{"compound": "PdNiP", "space_group": "P-62m", "method": "PET-OMat-S (machine-learned potential)", "conventional cell volume (Z = 3) [Å³]": 114.2}
{"compound": "BaFeGaO4", "space_group": "P63", "method": "r2SCAN+U", "unit-cell volume [Å³]": 227.4, "number of atoms in the cell": 14}
{"compound": "ThSnTe", "space_group": "P4/nmm", "method": "r2SCAN", "unit cell volume (6 atoms) [Å³]": 179.8}
{"compound": "HfMo2O8", "space_group": "P-3m1", "method": "rev-vdW-DF2", "unit-cell volume [Å³]": 176.9, "number of formula units Z": 1}
{"compound": "Mg₂Hf₂Zr", "space_group": "I4/mmm", "method": "HSE06", "unit cell volume (Z = 2) [Å³]": 226.2}
{"compound": "Ta₄BTe₈", "space_group": "Pbam", "method": "r2SCAN+rVV10", "cell volume V [Å³]": 683.5, "number of atoms in the cell": 26}
{"compound": "Ni₆Al₇In₂", "space_group": "R3", "method": "PBE", "volume of the conventional unit cell (hexagonal axes, 45 atoms) [Å³]": 666.7, "volume per atom [Å³]": 14.82}
{"compound": "Ti₃Co₄As₄", "space_group": "Pm", "method": "r2SCAN", "cell volume V (11 atoms) [Å³]": 157.4, "volume per atom [Å³]": 14.31}
{"compound": "alpha-gallium", "method": "PET-OMAD-S (machine-learned potential)", "unit cell volume (8 atoms) [Å³]": 152.6}
{"compound": "CdZn₂O₃", "space_group": "Imm2", "method": "PBEsol", "unit cell volume (12 atoms) [Å³]": 157.7}
{"compound": "Rb₂Cu₂TiS₄", "space_group": "P4₂/mcm", "method": "PBE", "volume of the unit cell [Å³]": 428.6, "number of atoms in the cell": 18}
{"compound": "Ag2ScSn", "space_group": "P4/mmm", "method": "rSCAN", "unit cell volume (Z = 1) [Å³]": 79.62}